First-principles data

r²SCAN + spin-orbit coupling run on BaSnTeO6 (P-31c), electrons finished: Seebeck coefficient at 300 K (doping 1e+18 per cm³) = -393 μV/K, Seebeck coefficient at 300 K (doping 1e+19 per cm³) = -203 μV/K, Seebeck coefficient at 300 K (doping 1e+20 per cm³) = -68 μV/K
r²SCAN+rVV10 run on monoclinic Ce2CaCs3S6 (C2/m) finished: band centre from the Fermi level (filled shells, S 3p) = -2.28 eV
PBEsol run on Fe4GaS8 (F-43m), (210) surface, no spin finished: work function = 5.28 eV
PET-MAD-S 1.6 (machine-learned potential) run on orthorhombic ZnRh2Ba2 (Immm) finished: volume = 24.3 Å³/atom
r²SCAN+rVV10 with HSE06 band edges run on AgBi2Se3Cl (P21/m), Ag vacancy, in the growth that favours it most (remark: further charges may be stable) finished: formation energy with Fermi level at valence band top (charge +1) = 0.46 eV, formation energy with Fermi level at valence band top (charge -1) = 0.64 eV
r²SCAN run on cubic cesium hexafluororhenate(IV) (Cs2ReF6) (Fm-3m) finished: electron density of states mass = 22 m_e, effective density of conduction states at 300 K = 2.5e+21 per cm³, distance to the next conduction band of its spin = 0.00 eV, hole density of states mass = 25 m_e, effective density of valence states at 300 K = 3.2e+21 per cm³, distance to the next valence band of its spin = 0.00 eV
r²SCAN run on C49 zirconium disilicide finished: electron phonon coupling lambda = 0.23, three lowest branches share of lambda = 20 %, superconducting temperature = 0.00 K, superconducting temperature anisotropic = 0.00 K, Sommerfeld coefficient with phonon enhancement = 1.8 mJ/(K² mol of formula units), states of both spins at Fermi level = 0.21 per eV per atom
r²SCAN+rVV10 with HSE06 band edges run on YBiSe3 (P21/m), Mg on Y's site, in the growth that favours it most finished: formation energy with Fermi level at valence band top (charge +1) = 1.72 eV, formation energy with Fermi level at valence band top (charge 0) = 1.21 eV, formation energy with Fermi level at valence band top (charge -1) = 1.22 eV
r²SCAN run on monoclinic SnPt2Mg8 (C2/m) finished: electrons per atom (filled shells, Pt 5d) = 9.5, band centre from the Fermi level (filled shells, Pt 5d) = -3.47 eV, electrons per atom (filled shells, Sn 5s) = 1.8, band centre from the Fermi level (filled shells, Sn 5s) = -7.58 eV, electrons per atom (filled shells, Sn 5p) = 4.4, band centre from the Fermi level (filled shells, Sn 5p) = -2.60 eV
r²SCAN run on tetragonal AlV4C4 (I4/m), (100) slab finished: surface energy = 1.94 J/m2
r²SCAN run on Cu2CdGeTe4 (I-42m), (102) surface finished: surface energy = 0.37 J/m2
r²SCAN run on Nb5VO15 (Cc) finished: bulk modulus = 121 GPa
r²SCAN shifted to the HSE06 gap run on Na3LiTh2S6 (C2/m) finished: refractive index at long wavelengths = 2.20, electronic permittivity = 4.84, refractive index at 589 nm = 2.30, birefringence at long wavelengths = 0.103, birefringence at 589 nm = 0.124, Abbe number = 16
HSE06 run on monoclinic IGZO (InGaZnO4) (P2/m), W-N pair (WIn–NO), compositionally ordered alloy (remark: N_O–W_In(+7) has rearranged away from the named sites; N_O–W_In(+7) may not be converged; N_O(+5) may not be converged; W_In(+3) may not be converged) finished: binding energy (positive if they attract) (Fermi level at the valence band's top) = -2.61 eV
r²SCAN run on orthorhombic RhCoLa2 (Amm2) finished: energy of formation = -0.33 eV/atom
r²SCAN run on RbTi2(PO4)3 (R-3c) finished: electron mass (in the ab plane) = 11 m_e, electron mass (along c) = 8.0 m_e